{"formula": "Ga4SnSb2Te", "sg": "I-42m, no. 121", "case": "electron carriers", "xc": "r2SCAN with spin–orbit coupling", "remark": "The undoped crystal's own electrons and holes change the coefficient by 10 μV/K or more up to 10¹⁸ per cm³ at 600 K and up to 10¹⁹ at 900 K, and the second set's often at heavier doping and lower temperature too. Those values hang on the gap, and on giving electrons and holes the same relaxation time. r2SCAN usually makes a gap too narrow. HSE06 gives these bands a gap of 0.63 eV", "maximum power factor divided by relaxation time at room temperature [×10¹⁰ W/(m K² s)]": 11, "maximum power factor divided by relaxation time at 600 K [×10¹⁰ W/(m K² s)]": 37, "maximum power factor divided by relaxation time at 900 K [×10¹⁰ W/(m K² s)]": 72}
{"formula": "FrK2CrO4", "sg": "I-42m, no. 121", "xc": "r2SCAN+U", "ΘCW [K]": -0.89}